TaBO₄ (110) (I4₁/amd) on top of Bi₂MoO₆ (110) (Pca2₁) was studied in r2SCAN+rVV10, where its ideal work of separation (W_sep) equals 1.09 J/m^2, its minimum interfacial distance equals 2.01 Å and its interface dipole equals 1.52 eV.
TaSi₂ (0001) (P6₄22) on top of AlInAs₂ (100) (P4̄m2) [zincblende (110)] was studied in r2SCAN+rVV10 (remark: this method failed a lab check: work of separation), where its ideal work of separation (W_sep) equals 1.57 J/m^2.
Within r2SCAN+rVV10, Ca₄As₂O (001) (I4/mmm) on top of MoTe₂ (0001) (P6₃/mmc) is found to have an ideal work of separation (W_sep) of 0.460 J/m^2, a minimum interfacial distance of 3.39 Å and an interface dipole of -0.637 eV.
Within r2SCAN+rVV10, Al₂O₃ (011̄2) (R3̄c) on top of TeO₃ (011̄2) (R3̄c) is found to have an ideal work of separation (W_sep) of 2.03 J/m^2, a minimum interfacial distance of 1.70 Å and an interface dipole of -3.08 eV.
Within r2SCAN+rVV10, Rb₂S (110) (Fm3̄m) on top of BN (110) (F4̄3m) is found to have an ideal work of separation (W_sep) of 0.47 J/m^2, a minimum interfacial distance of 1.97 Å and an interface dipole of -2.02 eV.
Within r2SCAN+rVV10, MgAl₂C₂ (101̄1) (P3̄m1) on top of ZnO (101̄0) (P6₃mc) is found to have an ideal work of separation (W_sep) of 1.83 J/m^2, a minimum interfacial distance of 1.81 Å and an interface dipole of -0.857 eV.
Within r2SCAN+rVV10, TaN (101̄1) (P6̄2m) on top of CuBSe₂ (101) (I4̄2d) (remark: this method failed a lab check: work of separation) is found to have an ideal work of separation (W_sep) of 2.13 J/m^2.
AgInS₂ (101) (I4̄2d) on top of Ca₅P₃O₁₂F (112̄0) (P6₃/m) was studied in r2SCAN+rVV10, where its ideal work of separation (W_sep) equals 0.67 J/m^2, its minimum interfacial distance equals 2.14 Å and its interface dipole equals 2.02 eV.